| compound | symmetry | method | density of states at the Fermi level [per eV per atom] |
|---|---|---|---|
| BaSrGa$_2$Si$_2$ | P6$_3$/mmc, No. 194 | r²SCAN | 0.37 |